DFT results

PBE gives Zr4CN3 (space group Pm-3m) a unit cell volume of 99.31 Å³ and a number of formula units Z of 1.

r2SCAN+rVV10 predicts that CoNiBe2 (space group P4/mmm) has a unit cell volume of 34.00 Å³ and a number of formula units Z of 1.

LDA predicts that SrMn2Sn2 (space group I4/mmm) has a conventional cell volume of 219.5 Å³ and a number of formula units Z of 2.

rVV10 predicts that SnPtS2Se2 (space group C2/m) has a unit cell volume of 285.7 Å³ and a number of atoms in the cell of 12.

PBEsol gives KFeSe2 (space group C2/c) a volume of the unit cell of 410.0 Å³ and a number of formula units Z of 4.

r2SCAN gives Sc5CuSe2S6 (space group R3m) a conventional cell volume (hexagonal axes, 42 atoms) of 919.4 Å³.

PET-OMAD-S (machine-learned potential) gives Cs2AgBiBr6 (space group P4/mmm) a cell volume (10 atoms) of 362.5 Å³.

r2SCAN+rVV10 gives Ag4Sn7Se16 (space group R-3m) a cell volume (hexagonal axes) of 2071 Å³ and a number of atoms in the cell of 81.

r2SCAN gives Cd2YNbO6 (space group Cc) a unit cell volume (40 atoms) of 591.0 Å³ and a volume per atom of 14.77 Å³.

PBEsol gives SnSiO4 (space group Pmmm) a volume of the conventional unit cell (12 atoms) of 121.8 Å³.

MACE-MPA-0 (machine-learned potential) predicts that BaCd3Se4 (space group P63/mmc) has a unit cell volume (Z = 2) of 426.2 Å³ and a volume per atom of 26.64 Å³.

r2SCAN predicts that BaPd6Sb4 (space group P-6m2) has a cell volume V of 223.7 Å³ and a number of atoms in the cell of 11.

r2SCAN+rVV10 predicts that Na3GaP2 (space group Ibam) has a conventional cell volume (Z = 4) of 531.8 Å³ and a volume per atom of 22.16 Å³.

PBEsol predicts that TaTiW4 (space group C2/m) has a volume of the conventional unit cell of 191.2 Å³ and a number of atoms in the cell of 12.

HSE12s+SOC gives Cs2K2OAt2 (space group I4/mmm) a volume of the unit cell of 600.1 Å³, a number of atoms in the cell of 14 and a volume per atom of 42.87 Å³.

PBEsol gives Hf3Ga5 (space group Pmmm) a volume of the unit cell (Z = 1) of 139.0 Å³.

PBE gives B4P3N (space group P-43m) a volume of the unit cell of 81.67 Å³, a number of formula units Z of 1 and a volume per atom of 10.21 Å³.

PBE predicts that Li2In2SiS6 (space group Cc) has a cell volume V (44 atoms) of 1009 Å³ and a volume per atom of 22.93 Å³.

r2SCAN gives Cs2LiBiF6 (space group Fm-3m) a volume of the conventional unit cell of 705.2 Å³, a number of atoms in the cell of 40 and a volume per atom of 17.63 Å³.

PET-OMat-S (machine-learned potential) gives GaNi2Al (space group Fm-3m) a unit cell volume (16 atoms) of 194.3 Å³.

r2SCAN+rVV10 predicts that TaTl8S (space group P-3m1) has a volume of the unit cell of 534.6 Å³, a number of atoms in the cell of 20 and a volume per atom of 26.73 Å³.

r2SCAN predicts that La6Sn3N2 (space group I4/mmm) has a conventional cell volume (22 atoms) of 658.6 Å³.

PBE+U predicts that SrNi2HfO6 (space group R-3c) has a unit cell volume (hexagonal axes, 60 atoms) of 844.2 Å³.

r2SCAN predicts that ZnGa6Al (space group C2/m) has a conventional cell volume (16 atoms) of 286.2 Å³ and a volume per atom of 17.89 Å³.